Computed values

With DFT (r2SCAN), we obtain for the ordered Ga1.5Al1.5O4 (20-1) surface in Cm, No. 8 a surface energy of 0.93 J/m². With r2SCAN+SOC, we obtain for hole carriers in LaPdScSe3 in P21/m, No. 11 (remark: The undoped crystal's own electrons and holes change the coefficient by 10 μV/K or more up to 10²⁰ per cm³ at 300 K, up to 10²⁰ at 600 K and up to 10²⁰ at 900 K, and the second set's often at heavier doping and lower temperature too. Those values, of which some even have their sign reversed, hang on the overlap, and on giving electrons and holes the same relaxation time. r2SCAN can close a real gap. HSE06 gives these bands a gap of 0.21 eV) a Seebeck coefficient at 300 K (doping 1e+18 per cm³) of -18 μV/K, a Seebeck coefficient at 300 K (doping 1e+19 per cm³) of -5 μV/K and a Seebeck coefficient at 300 K (doping 1e+20 per cm³) of 72 μV/K. With DFT (r2SCAN), we obtain for tetragonal yttrium oxyfluoride a band gap's slope at 300 K (by vibrations at a fixed lattice) of -1.09 meV/K, a band gap's zero point shift (by vibrations at a fixed lattice) of -596 meV and a band gap's shift at 300 K (by vibrations at a fixed lattice) of -773 meV. Calculations on layered perovskite Li2SrTa2O7 in Cmcm, No. 63 (calculated at 300 K) with DFT (r2SCAN) yield a median speed (heat carriers along the worst direction) of 2.8 km/s and a median lifetime (heat carriers along the worst direction) of 17 ps. With r2SCAN+rVV10, we obtain for Tb(0001) on top of Ba3Nb2O8(01-15), coincidence cell 2 a shortest distance across of 2.19 Å and an interface dipole of 1.04 eV. With DFT (r2SCAN), we obtain for Hf2MoAu in P4/mmm, No. 123 a states at Fermi level with spin-orbit coupling of 0.73 per eV per atom. Calculations on LaOs4As12 in Im-3, No. 204 with DFT (r2SCAN) yield a states at the Fermi level of 0.53 per eV per atom. With DFT (PBEsol), we obtain for the Ti6N5 (110) surface in C2/m, No. 12 (thickness t = 12.8 Å) a surface energy of 2.74 J/m².